Computed values

## monoclinic Li2Mn2GeO5 [P21, No. 4]
r2SCAN meta-GGA results
volume of the conventional unit cell (20 atoms): 230.6 Å³

## tetragonal HfTiAu2 [P4mm, No. 99]
PET-OMat-S (machine-learned potential) results
volume of the conventional unit cell: 73.45 Å³
number of formula units Z: 1

## trigonal BiGaTeO6 [P312, No. 149]
r²SCAN+D3(BJ) results
volume of the conventional unit cell: 114.6 Å³
number of atoms in the cell: 9
volume per atom: 12.74 Å³

## orthorhombic LaAlO3 [Imma, No. 74]
DFT (PBEsol) results
volume of the conventional unit cell (20 atoms): 215.9 Å³
volume per atom: 10.80 Å³